Compound & Symmetry & Method & Remark & Result \\
\hline
Li2Si2O5 & Pbcn, No. 60 & r²SCAN & - & magnetic moment 0.00 μB/formula unit \\
RbIrSbO6 & P312, No. 149 & vdW-DF-C09 & another spin order may be lower & total magnetic moment per formula unit 1.40 μ_B \\
Y2MgC & P63/mmc & r²SCAN & - & net moment 0.00 μB/formula unit \\
TaFe2As3 & Pmc21, No. 26 & r²SCAN+rVV10 & - & net moment 0.00 μB/formula unit \\
YBr3 & Cmcm, No. 63 & HSE06+D3 & - & total spin moment 0.00 μB/formula unit \\
Ti2Al4C5 & R-3m, No. 166 & r²SCAN & - & total magnetic moment 0.00 μB per formula unit \\
Ti5VIr6 & Immm, No. 71 & r²SCAN & - & total magnetic moment 0.00 μB/formula unit \\
Ba2ScIrO6 & Fm-3m, No. 225 & r²SCAN & - & total magnetic moment per formula unit 2.0 μ_B \\
SbFeO2F2 & C2/c & PBE+U & - & net magnetic moment 0.00 μB per formula unit \\
ScNbS2Br5 & C2/m, No. 12 & r²SCAN+D4 & - & total spin moment per formula unit 0.00 μB \\
RbLaCo2Cl8 & R-3, No. 148 & r²SCAN+U+rVV10 & - & total magnetic moment 0.00 μB/formula unit \\
seligmannite PbCuAsS3 & - & r²SCAN+rVV10 & - & magnetic moment per formula unit 0.00 μB \\
Heusler MnCo2Si & Fm-3m, No. 225 & LDA & - & total moment μ_tot 5.00 μB per formula unit \\
MgCoGa4 & Pmma, No. 51 & r²SCAN+rVV10 & - & total moment μ_tot 0.00 μB per formula unit \\
In6IrO12 & R-3 & r²SCAN & - & magnetic moment 0.00 μB per formula unit \\
Cu3As2O8 & P-1, No. 2 & HSE & not the ground state & total magnetic moment 3.00 μB/formula unit \\